Calculated properties

- Ca5Ga2N4 (Cmce): r2SCAN energy above the convex hull 0.0 meV atom⁻¹, energy of cohesion 4.14 eV per atom, DOS(E_F) 0.22 per eV per atom, band-structure Sommerfeld coefficient γ_band 5.6 mJ/(mol K²), density ρ 3.43 g/cm^3 [expt.: Ca5Ga2N4 (phase not stated): density = 3.42 g/cm³ (orthorhombic, X-ray density)]
- LaPdCd2 intermetallic (Cmcm, no. 63): r2SCAN energy above the convex hull 0.0 meV atom⁻¹, energy of cohesion 3.18 eV per atom, DOS(E_F) 0.41 per eV per atom, band-structure Sommerfeld coefficient γ_band 3.84 mJ/(mol K²), density ρ 8.40 g/cm^3
- TiScSbO6 (P-31c, no. 163): r2SCAN C_V at 50 K 16.2 J/(mol K), C_V at 100 K 54.0 J/(mol K), C_V at 200 K 125.1 J/(mol K), C_V at 298 K 164.7 J/(mol K), C_V at 600 K 206.1 J/(mol K), C_V at 1000 K 217.8 J/(mol K)
- AgCu2Cl4 (P-42m), at 1 GPa: PBEsol+DMFT linear specific heat coefficient γ 31.654 mJ/(mol K²)
- Rh2Te2IBr (Cm, no. 8): r²SCAN+rVV10 S_vib(50 K) 31.2 J/(mol K), S_vib(100 K) 88.2 J/(mol K), S_vib(200 K) 174.0 J/(mol K), S_vib(298 K) 229.8 J/(mol K), S_vib(600 K) 332.4 J/(mol K), S_vib(1000 K) 408.0 J/(mol K)
- Nb3CuAu2Zn6 intermetallic (Cmmm, no. 65): PBEsol+DMFT linear specific heat coefficient γ 12.35 mJ/(mol K²)
- Nb2Fe intermetallic (P-3m1, no. 164), at a pressure of 2.5 GPa: PBEsol+DMFT linear specific heat coefficient γ 6.480 mJ/(mol K²)
- glassy Si0.46Ge0.29Al0.13B0.12O1.88: r²SCAN+rVV10 (remark: a learned potential made the glass) phonon contribution to the entropy at room temperature 1.90 k_B per atom, zero-point vibrational energy (ZPVE) 97.9 meV atom⁻¹